Calculated properties

ZnAl4As4Se in #160, wavelength: 589
functional: HSE06 with independent particles, at long wavelengths
static refractive index (HSE06, independent-particle approximation): 2.71
Δn(ω→0) (IPA on HSE06 bands): 0.012